Crystal; Symmetry; Method; Result
Hf5K4O12; P-3m1; r²SCAN; "conventional cell volume 300.7 Å³; number of atoms in the cell 21; volume per atom 14.32 Å³"
Hg4CdMgP4; C2/m; MACE-MPA-0 (machine-learned potential); "unit cell volume 462.5 Å³; number of atoms in the cell 20"
ZnCe6Si2S14; P3; r²SCAN; "volume of the unit cell 523.5 Å³; number of formula units Z 1"
ScZrTaO6; P42nm; HSE06; "cell volume 218.1 Å³; number of formula units Z 2"
Ca2KRbSb2; P4mm; PET-OMat-S (machine-learned potential); cell volume (6 atoms) 243.9 Å³
B2 AlPd; -; HSE06; cell volume (2 atoms) 28.41 Å³
alpha-iron; -; OFR2; "volume of the conventional unit cell 21.78 Å³; number of atoms in the cell 2"
Ni4MnZr; F-43m; r²SCAN; volume of the unit cell (24 atoms) 307.0 Å³
Li2CN2; I4/mmm; r²SCAN; unit-cell volume (10 atoms) 116.9 Å³
calcium metaborate; C2/c; r²SCAN+rVV10; "volume of the unit cell 302.1 Å³; number of atoms in the cell 28"
Mg2PCl; I-42d; r²SCAN; unit cell volume (16 atoms) 398.7 Å³
BiSbO2I2; Cm; r²SCAN+rVV10; cell volume (Z = 2) 294.8 Å³